Computed values

[PBEsol+DMFT at 600 K, paramagnetic] TiNb₃N₄ (Pm3̄m): mass enhancement by DMFT = 1.14, electronic heat capacity coefficient γ by DMFT, per formula unit = 10.0 mJ/(mol K²), instantaneous local moment by DMFT = 1.593 μB, lasting local moment by DMFT = 0.10 μB, paramagnet's gap by DMFT = 0.0 eV